Simulation summary

monoclinic Hg2(AsO4)F [#15], N dopant on an O site (N_O), 8f site at (0.2, 0.34, 0.68) | r2SCAN with HSE06 band edges | zero-phonon transition energy for hole capture by the q = -1 defect: 1.45 eV | relaxation energy for hole capture in charge state -1: 0.75 eV | classical barrier for nonradiative hole capture in charge state -1: 0.16 eV | emission peak energy for radiative hole capture in charge state -1: 0.70 eV
cubic diamond (carbon), Li in an interstitial position (Li_i) | r2SCAN with HSE06 band edges (remark: further charges may be stable) | zero-phonon transition energy for hole capture by the q = 0 defect: 4.59 eV | relaxation energy for hole capture in charge state 0: 1.12 eV | average phonon energy ⟨ħω⟩ for hole trapping at a defect of charge 0: 79 meV | HR factor S, lower limit (h⁺ capture, charge state 0): 14.3 | classical barrier for nonradiative hole capture in charge state 0: 2.68 eV | emission peak energy for radiative hole capture in charge state 0: 3.47 eV